Computed values

[PET-OMAD-S (machine-learned potential)] Al₂LaLuO₆ (R32): unit cell volume (hexagonal axes, Z = 3) = 317.1 Å³